Simulation summary

G0W0@r2SCAN (with r2SCAN's spin-orbit coupling added) gives ZrCl2 (zirconium(II) chloride) (P6_3/mmc, No. 194) a computed direct bandgap Eg,dir (G0W0 with SOC) of 2.08 eV and a computed energy of the minimum direct gap above Eg in G₀W₀ with SO coupling of 0.59 eV. G0W0@r2SCAN (with r2SCAN's spin-orbit coupling added) predicts that ZrSnO3 (R-3, No. 148) has a computed direct bandgap Eg,dir (G0W0 with SOC) of 4.55 eV and a computed energy of the minimum direct gap above Eg in G₀W₀ with SO coupling of 0.89 eV. G0W0@r2SCAN (with r2SCAN's spin-orbit coupling added) gives β-strontium carbodiimide a computed direct bandgap Eg,dir (G0W0 with SOC) of 6.48 eV and a computed energy of the minimum direct gap above Eg in G₀W₀ with SO coupling of 0.98 eV. G0W0@r2SCAN (with r2SCAN's spin-orbit coupling added) gives ordered In0.2Ga0.8As (P2_1, No. 4) a computed direct bandgap Eg,dir (G0W0 with SOC) of 1.15 eV and a computed energy of the minimum direct gap above Eg in G₀W₀ with SO coupling of 0.00 eV.